Simulation summary

| Formula | Symmetry | Theory | Percent change of axes for 1 percent of volume (a) | Percent change of axes for 1 percent of volume (b) | Percent change of axes for 1 percent of volume (c) |
|---|---|---|---|---|---|
| Sc4As3Te | #65 | r2SCAN | 0.33 | 0.34 | 0.33 |